According to DFT (r2SCAN), InScY₆N₈ in P2/m, no. 10 (-0.8% uniaxial strain parallel to [100]) has a cell length a of 5.881 angstrom, a b of 3.422 angstrom, a length of lattice vector c of 11.26 angstrom, a mass density of 5.991 g/cm3, a mean nearest-neighbour (NN) spacing of 2.386 angstrom and a shortest center-to-vertex distance in the Sc coordination polyhedron of 2.332 angstrom.
At the DFT (r2SCAN) level, a substitutional lead impurity at the germanium site (Pb_Ge) in Ta₂Hf₃Ge₃ in P6₃/mcm, no. 193 (sublattice concentration 1/12) shows a cell length a of 7.884 angstrom, a length of lattice vector c of 5.417 angstrom, a ⟨d_NN⟩ (dopant site, 11-fold coordination) of 2.952 angstrom and an atomic volume change ΔΩ/Ω_0 of 1.708 %.
At the DFT (r2SCAN) level, SnNiMn in P6₃/mmc, no. 194 shows a cell length a of 4.369 angstrom, a length of lattice vector c of 5.541 angstrom, a mass density of 8.424 g/cm3, a mean nearest-neighbour (NN) spacing of 2.605 angstrom and a minimum nearest-neighbour distance of 2.522 angstrom.
At the r2SCAN+rVV10 level, Sn2O3 in C2/m shows a cell length a of 14.51 angstrom, a b of 3.214 angstrom, a length of lattice vector c of 7.874 angstrom, a mass density of 6.061 g/cm3, a mean nearest-neighbour (NN) spacing of 2.072 angstrom and an interaxial angle β in the conventional cell of 121.6 deg.
According to DFT (r2SCAN), Cd substituting for Al in SrAl2Se4 in Cccm (1 in 16) has a cell length a of 6.282 angstrom, a b of 11.00 angstrom, a length of lattice vector c of 11.04 angstrom, a ⟨d_NN⟩ (dopant site, 4-fold coordination) of 2.623 angstrom and an atomic volume change ΔΩ/Ω_0 of 0.510 %.
At the DFT (r2SCAN) level, a substitutional germanium impurity at the gallium site (Ge_Ga) in Ga₂CuZr₆ in P31m, no. 157 (sublattice concentration 1/12) shows a cell length a of 7.781 angstrom, a length of lattice vector c of 3.466 angstrom, a ⟨d_NN⟩ (dopant site, 9-fold coordination) of 2.906 angstrom and an atomic volume change ΔΩ/Ω_0 of -0.083 %.
According to DFT (r2SCAN), ScPdGa in P-6m2 has a cell length a of 4.367 angstrom, a length of lattice vector c of 3.154 angstrom, a mass density of 7.049 g/cm3, a mean nearest-neighbour (NN) spacing of 2.672 angstrom and a minimum nearest-neighbour distance of 2.521 angstrom.
At the HSE06+D3 level, ScSCl in Pmmn, no. 59 shows a cell length a of 3.681 angstrom, a b of 5.089 angstrom, a length of lattice vector c of 7.598 angstrom, a mass density of 2.625 g/cm3 and a mean nearest-neighbour (NN) spacing of 2.521 angstrom.